Calculations on Co<sub>2</sub>FeAl (111) (Fm-3m)/HfO<sub>2</sub> (101) (P4<sub>2</sub>/nmc) with r2SCAN+rVV10 with HSE06 band edges (remark: this method failed a lab check: a barrier's change between two metals on one substrate) yield an electron barrier of 2.45 eV and a hole barrier of 3.86 eV.